Computed values

compound  space group  functional  result
TaMoNiBe3  R3m, #160  r2SCAN meta-GGA  unit-cell volume (hexagonal axes, 18 atoms) 201.2 Å³
Y4Al3FeI4  Cm, #8  rev-vdW-DF2  unit-cell volume 694.6 Å³; number of formula units Z 2
Li5NpN4  Immm, #71  r2SCAN meta-GGA  unit-cell volume 213.8 Å³; number of atoms in the cell 20
Sc8GeP3Se4  R-3m, #166  r2SCAN meta-GGA  unit-cell volume (hexagonal axes, 48 atoms) 955.2 Å³; volume per atom 19.90 Å³
CsNa5As2  P3m1, #156  PET-OMAD-S+D3(BJ) (machine-learned potential)  unit-cell volume 219.2 Å³; number of atoms in the cell 8
TaZn  P4/mmm, #123  OFR2  unit-cell volume (Z = 1) 31.11 Å³
rhombohedral Bi2Te3  R-3m, #166  r2SCAN+D4  unit-cell volume (hexagonal axes) 531.6 Å³; number of formula units Z 3
MnPd6Au2  P-1, #2  r2SCAN meta-GGA  unit-cell volume 139.6 Å³; number of formula units Z 1
Sn2PbSi  P-4m2, #115  LAK  unit-cell volume 138.2 Å³; number of atoms in the cell 4; volume per atom 34.54 Å³
HfZrSn2S8  I-4m2, #119  rev-vdW-DF2  unit-cell volume 570.5 Å³; number of formula units Z 2
ZrTiC2  P4/mmm, #123  DFT (PBEsol)  unit-cell volume 45.73 Å³; number of atoms in the cell 4
Zn2SiO4  Fd-3m, #227  r2SCAN meta-GGA  unit-cell volume (Z = 8) 539.9 Å³